DFT results

With optB88-vdW, we obtain for Ca5(PO4)3F (space group P63/m) a volume of the unit cell (Z = 2) of 525.0 Å³ and a volume per atom of 12.50 Å³.
With rVV10, we obtain for CrSeTe (space group #156) a cell volume (3 atoms) of 71.57 Å³ and a volume per atom of 23.86 Å³.
With r2SCAN, we obtain for FePt4PdSb (space group #123) a unit cell volume (Z = 1) of 116.3 Å³.
With PBEsol, we obtain for CoMn8 (space group #139) (remark: not the ground state; doubtful) a unit cell volume (Z = 2) of 185.2 Å³ and a volume per atom of 10.29 Å³.